## melt-quenched amorphous Ge19Sb28Te32Se21 (at.%)
r2SCAN+rVV10 results
remark: a learned potential made the glass
vibrational entropy at 300 K: 5.58 k_B per atom
zero-point energy: 20.5 meV/atom

## melt-quenched amorphous Si0.84Ba0.06B0.05La0.05O1.33N0.37
r2SCAN+rVV10 results
remark: a learned potential made the glass
vibrational entropy at 300 K: 1.73 k_B per atom
zero-point energy: 102 meV/atom

## melt-quenched amorphous In2O3–SiO2–SnO2 (72.4 mol% In2O3, 17.2 mol% SiO2, 10.3 mol% SnO2)
r2SCAN+rVV10 results
remark: a learned potential made the glass
vibrational entropy at 300 K: 2.59 k_B per atom
zero-point energy: 65.4 meV/atom

## melt-quenched amorphous Nb2O5–La2O3–SiO2 (68.2 mol% Nb2O5, 18.7 mol% La2O3, 13.1 mol% SiO2)
r2SCAN+rVV10 results
remark: a learned potential made the glass
vibrational entropy at 300 K: 2.43 k_B per atom
zero-point energy: 71.0 meV/atom

## melt-quenched amorphous La2O3–TiO2 (47.1 mol% La2O3, 52.9 mol% TiO2)
r2SCAN+rVV10 results
remark: a learned potential made the glass
vibrational entropy at 300 K: 2.77 k_B per atom
zero-point energy: 59.5 meV/atom

## melt-quenched amorphous As13Sb34Se53 (at.%)
r2SCAN+rVV10 results
remark: a learned potential made the glass
vibrational entropy at 300 K: 5.34 k_B per atom
zero-point energy: 22.6 meV/atom

## melt-quenched amorphous B2O3–Na2O (70 mol% B2O3, 30 mol% Na2O)
r2SCAN+rVV10 results
remark: a learned potential made the glass
vibrational entropy at 300 K: 1.82 k_B per atom
zero-point energy: 114 meV/atom

## melt-quenched amorphous Al2O3–SiO2–Y2O3 (49.6 mol% Al2O3, 37.4 mol% SiO2, 13 mol% Y2O3)
r2SCAN+rVV10 results
remark: a learned potential made the glass
vibrational entropy at 300 K: 1.77 k_B per atom
zero-point energy: 90.0 meV/atom

## melt-quenched amorphous Ta2O5–PbO–Nb2O5 (42.6 mol% Ta2O5, 52.9 mol% PbO, 4.4 mol% Nb2O5)
r2SCAN+rVV10 results
remark: a learned potential made the glass
vibrational entropy at 300 K: 2.96 k_B per atom
zero-point energy: 63.2 meV/atom

## amorphous Ge44Sb20S36
r2SCAN+rVV10 results
remark: a learned potential made the glass
vibrational entropy at 300 K: 4.32 k_B per atom
zero-point energy: 32.3 meV/atom

## melt-quenched amorphous Nb2O5–TiO2–Ta2O5–TeO2 (10.9 mol% Nb2O5, 13.7 mol% TiO2, 3.4 mol% Ta2O5, 72 mol% TeO2)
r2SCAN+rVV10 results
remark: a learned potential made the glass
vibrational entropy at 300 K: 2.66 k_B per atom
zero-point energy: 65.8 meV/atom

## melt-quenched amorphous Si0.68Mg0.32O0.84N0.56
r2SCAN+rVV10 results
remark: a learned potential made the glass
vibrational entropy at 300 K: 1.58 k_B per atom
zero-point energy: 98.8 meV/atom

## melt-quenched amorphous Al2O3–B2O3–ZrO2 (47.6 mol% Al2O3, 42.9 mol% B2O3, 9.5 mol% ZrO2)
r2SCAN+rVV10 results
remark: a learned potential made the glass
vibrational entropy at 300 K: 1.56 k_B per atom
zero-point energy: 108 meV/atom

## melt-quenched amorphous La2O3–ZrO2 (55 mol% La2O3, 45 mol% ZrO2)
r2SCAN+rVV10 results
remark: a learned potential made the glass
vibrational entropy at 300 K: 2.93 k_B per atom
zero-point energy: 53.7 meV/atom

## amorphous Si64Al20Ti16 oxide
r2SCAN+rVV10 results
remark: a learned potential made the glass
vibrational entropy at 300 K: 1.78 k_B per atom
zero-point energy: 97.5 meV/atom

## melt-quenched amorphous Si0.7Al0.13Zr0.09Y0.08O0.99N0.61
r2SCAN+rVV10 results
remark: a learned potential made the glass
vibrational entropy at 300 K: 1.60 k_B per atom
zero-point energy: 99.0 meV/atom

## a-Ta62Cu23Ir8Pt7 (at.%)
DFT-r2SCAN results
remark: a learned potential made the glass; some cells are partly ordered
vibrational entropy at 300 K: 4.67 k_B per atom
zero-point energy: 25.0 meV/atom

## melt-quenched amorphous Ta2O5–BaO (50.4 mol% Ta2O5, 49.6 mol% BaO)
r2SCAN+rVV10 results
remark: a learned potential made the glass
vibrational entropy at 300 K: 2.83 k_B per atom
zero-point energy: 65.2 meV/atom

## melt-quenched amorphous In2O3–GeO2–MgO (40.8 mol% In2O3, 32.4 mol% GeO2, 26.8 mol% MgO)
r2SCAN+rVV10 results
remark: a learned potential made the glass
vibrational entropy at 300 K: 2.48 k_B per atom
zero-point energy: 66.9 meV/atom

## melt-quenched amorphous La2O3–TiO2–HfO2 (25.8 mol% La2O3, 40.3 mol% TiO2, 34 mol% HfO2)
r2SCAN+rVV10 results
remark: a learned potential made the glass
vibrational entropy at 300 K: 2.61 k_B per atom
zero-point energy: 63.5 meV/atom

## melt-quenched amorphous Si0.5Hf0.27Al0.23O0.75N0.75
r2SCAN+rVV10 results
remark: a learned potential made the glass
vibrational entropy at 300 K: 1.73 k_B per atom
zero-point energy: 93.9 meV/atom

## melt-quenched amorphous ZrO2–HfO2–La2O3–MgO (41.4 mol% ZrO2, 29.9 mol% HfO2, 14.9 mol% La2O3, 13.8 mol% MgO)
r2SCAN+rVV10 results
remark: a learned potential made the glass
vibrational entropy at 300 K: 2.53 k_B per atom
zero-point energy: 63.4 meV/atom

## melt-quenched amorphous Si0.83Mg0.17O0.45N0.92
r2SCAN+rVV10 results
remark: a learned potential made the glass
vibrational entropy at 300 K: 1.40 k_B per atom
zero-point energy: 105 meV/atom

## amorphous Ta68Al32 oxide
r2SCAN+rVV10 results
remark: a learned potential made the glass
vibrational entropy at 300 K: 2.24 k_B per atom
zero-point energy: 77.0 meV/atom

## amorphous Si90B10 oxynitride with 90% N
r2SCAN+rVV10 results
remark: a learned potential made the glass
vibrational entropy at 300 K: 1.179 k_B per atom
zero-point energy: 114 meV/atom

## amorphous B57N38H5 at 3.420 g/cm³
r2SCAN+rVV10 results
remark: a learned potential made the glass; the glass is under strong stress
vibrational entropy at 300 K: 0.494 k_B per atom
zero-point energy: 166 meV/atom

## melt-quenched amorphous Al2O3–TiO2–ZrO2–Bi2O3 (37.4 mol% Al2O3, 37.4 mol% TiO2, 18.7 mol% ZrO2, 6.5 mol% Bi2O3)
r2SCAN+rVV10 results
remark: a learned potential made the glass
vibrational entropy at 300 K: 1.95 k_B per atom
zero-point energy: 79.8 meV/atom

## melt-quenched amorphous Ge37Sb14Te39Se10 (at.%)
r2SCAN+rVV10 results
remark: a learned potential made the glass
vibrational entropy at 300 K: 5.46 k_B per atom
zero-point energy: 21.2 meV/atom

## amorphous Hf$_{0.56}$Al$_{0.24}$Y$_{0.2}$O$_{1.362}$N$_{0.279}$
r2SCAN+rVV10 results
remark: a learned potential made the glass
vibrational entropy at 300 K: 2.32 k_B per atom
zero-point energy: 70.8 meV/atom

## a-Co55Fe35B10 (at.%)
DFT-r2SCAN results
remark: a learned potential made the glass
vibrational entropy at 300 K: 3.30 k_B per atom
zero-point energy: 42.7 meV/atom

## melt-quenched amorphous Ga17Sb27Te50Se6 (at.%)
r2SCAN+rVV10 results
remark: a learned potential made the glass
vibrational entropy at 300 K: 5.65 k_B per atom
zero-point energy: 19.9 meV/atom

## amorphous Ga30Ge10Te44Se16
r2SCAN+rVV10 results
remark: a learned potential made the glass
vibrational entropy at 300 K: 5.14 k_B per atom
zero-point energy: 23.7 meV/atom